The (-311) face of triclinic gadolinium yttrium oxide (Gd5Y11O24) (space group No. 1) (3 O termination above 3 O, 3 O, 3 O and Gd3Y3, from the bulk band edges) was studied in r²SCAN, where its surface electron affinity (EA) equals 1.65 eV.
Within r²SCAN+rVV10, FrBi2Cl7 (space group Cmmm) is found to have a computed band gap of 2.13 eV.
Within r²SCAN, Ca2Cu5Al5 (space group Pmmm) (remark: metallic, and in good metals electrons carry most of the heat) is found to have a Wiedemann–Franz estimate of κe at T = 300 K of 55 W m⁻¹ K⁻¹, a Pugh ratio (K/G) of 1.49, a longitudinal speed of sound of 6.23 km/s, a transverse sound velocity of 3.71 km/s, a mean sound velocity vm of 4.11 km/s, a Debye temperature θD of 481 K and a glass limit of κ_lat of 1.2 W m⁻¹ K⁻¹.
GeF4 (space group C2/c) was studied in HSE06+BSE, where its lowest direct exciton binding energy equals 3.938 eV, its lowest dipole-allowed exciton energy equals 5.085 eV and its 589 nm refractive index with excitonic contributions included equals 1.430.
Within r²SCAN+U, trigonal strontium nickel iron oxide (Sr3NiFe2O9) (space group No. 164) is found to have a plasma frequency of 2.36 eV, a vF,rms of 3.13 ×10⁵ m/s, a λ × ρ0 of 36.8 ×10⁻¹⁶ Ω m², a minimum plasma frequency of 2.23 eV, an ωp,max of 2.43 eV and a resistivity–mean free path product along the best axis of 35.3 ×10⁻¹⁶ Ω m².
E-phase TiNiSi (-2% uniaxial deformation along [100]) was studied in OFR2, where its density of states within about 0.4 eV of the Fermi energy equals 0.528 states/eV per atom.
cubic magnesium aluminum fluoride (MgAlF6) (space group No. 225) was studied in r²SCAN, where its rms vibrational amplitude of magnesium along a single axis at T = 298 K equals 0.085 Å, its rms vibrational amplitude of aluminum along a single axis at T = 298 K equals 0.081 Å and its rms vibrational amplitude of fluorine along a single axis at T = 298 K equals 0.132 Å.
CsIn2AcBr6 (space group R3) was studied in r²SCAN with spin–orbit coupling, where its valence-band spin-splitting energy equals 23 meV, its spin-splitting coefficient αVB equals 0.12 eV Å and its energy separation of the spin-split conduction bands equals 70 meV.